Calculated properties

[PBEsol] La2NiP2Se (P-6m2): conventional cell volume = 177.1 Å³, number of formula units Z = 1
[EAM (force field)] Al14PtNi (Cmmm, No. 65): unit-cell volume (32 atoms) = 508.5 Å³, volume per atom = 15.89 Å³
[r2SCANh] CsCl-type thallous iodide: volume of the conventional unit cell (2 atoms) = 76.36 Å³
[WC] AlTaO4 (aluminium tantalate) (C2/m, No. 12): volume of the conventional unit cell (Z = 4) = 284.2 Å³, volume per atom = 11.84 Å³
[optB88-vdW] AuKBr2 (P-3m1, No. 164): cell volume V = 117.2 Å³, number of formula units Z = 1
[r2SCAN] Be2KPS (I4mm, No. 107): conventional cell volume (10 atoms) = 177.2 Å³, volume per atom = 17.72 Å³
[PET-OMAD-S (machine-learned potential)] MgMoO4 (magnesium molybdate) (Cmcm, No. 63): unit-cell volume (Z = 4) = 314.8 Å³, volume per atom = 13.12 Å³
[PET-OMAD-S+D3(BJ) (machine-learned potential)] Cd2AgCuBa2S5 (Cm, No. 8): conventional cell volume (Z = 2) = 474.7 Å³